Simulation summary

| Crystal | Space group | Case | Theory | Result | lab value |
|---|---|---|---|---|---|
| rhombohedral ScCu9Ga2 | R-3m, no. 166 | - | DFT (r2SCAN) | lightness in the CIE L*a*b* color space 85; a* value 2; CIELAB yellow-blue coordinate b* 3; C* 4 | - |
| NiAs-type AlAs | - | Bi on the Al site, with 6.25% bismuth | DFT-LDA | DOS within ~0.4 eV of EF 0.259 states/eV per atom | - |
| monoclinic Na2H2Te | C2/c, no. 15 | - | DFT (r2SCAN) | θD^el 220.3 K | - |
| wurtzite ZnS | P63mc | temperature: 300 | DFT (r2SCAN) | r2SCAN Boltzmann-transport lattice thermal conductivity κl along the best-conducting direction at 300 K 37.71 W/(m K); isotropic average of the lattice thermal conductivity tensor at 300 K without isotopic disorder (phonon Boltzmann equation, r2SCAN meta-GGA) 40.40 W/(m K); four-phonon scattering fraction for heat-carrying modes at 300 K from the Boltzmann transport equation with r2SCAN 20.8 %; phonon mean-free-path at a normalised accumulated thermal conductivity of 0.5 at 300 K (Peierls–Boltzmann equation, r²SCAN) 395.0 nm; aa component of the lattice thermal conductivity tensor at 300 K (BTE with r2SCAN force constants) 36.33 W/(m K); r2SCAN lattice thermal conductivity κL in the b direction at 300 K from the phonon Boltzmann equation 36.33 W/(m K) | ZnS (wurtzite, P63mc): thermal conductivity 27 W/(m K) (in the basal plane) |
| orthorhombic Zr2NiIr | Amm2, no. 38 | - | DFT (r2SCAN) | volume-specific absorption cross-section σ_abs/V of a small sphere in H₂O (400–700 nm) 13 μm²/μm³; volume-specific absorption cross-section σ_abs/V of a small sphere in H₂O (700–1350 nm) 4.7 μm²/μm³ | - |
| AmSiBO5 | P31 | - | hybrid DFT (HSE06) | calculated VBM–CBM gap 3.43 eV | - |
| rhombohedral Tl2CaSnO6 | R3, no. 146 | - | DFT (r2SCAN) | electron effective mass for density of states calculations 0.25 m₀; effective density of states for electrons at T = 300 K 3.1e+18 cm^-3; energy separation to the next conduction band 3.13 eV; hole effective mass mh* 5.9 m₀; density of states effective mass of holes 11 m₀; VB effective density of states at 300 K 9.2e+20 cm^-3 | - |
| orthorhombic Ba4Al3Si | Pmm2, no. 25 | - | DFT (r2SCAN) | second-order elastic constant C11 60.9 GPa; second-order elastic constant C12 15.1 GPa; second-order elastic constant C13 11.3 GPa; second-order elastic constant C22 46.2 GPa; second-order elastic constant C23 19.4 GPa; second-order elastic constant C33 32.5 GPa | - |